DFT results

| Crystal | Symmetry | Functional | Result |
|---|---|---|---|
| Ta2GeSe | Imm2 | DFT-PBE | unit cell volume 141.9 Å³; number of atoms in the cell 8; volume per atom 17.74 Å³ |
| Y3ZrBi5 | P63/mcm | r2SCAN+rVV10 | cell volume V 499.7 Å³; number of formula units Z 2 |